{"formula": "TcFeNa2F8", "sg": "No. 65", "xc": "r2SCAN+U", "field gradient Vzz (Tc) [×10²¹ V/m²]": 5.12, "field gradient's asymmetry (Tc)": 0.68, "quadrupole coupling size (Tc) [MHz]": 16.0, "highest NQR line (Tc) [MHz]": 2.56}
{"formula": "RaLa2Mn2O7", "sg": "I4/mmm", "xc": "r2SCAN+U", "field gradient Vzz (Mn) [×10²¹ V/m²]": 1.11, "field gradient's asymmetry (Mn)": 0.00, "quadrupole coupling size (Mn) [MHz]": 8.83, "highest NQR line (Mn) [MHz]": 2.65}